According to r2SCAN+rVV10, Y3C (space group Immm, No. 71) has a net magnetic moment μ of 0.00 μB per atom.

According to PBE0, CdCl2-type CoCl2 (space group R-3m) (remark: in its own antiferromagnetic order) has a net magnetic moment μ of 0.00 μB per atom.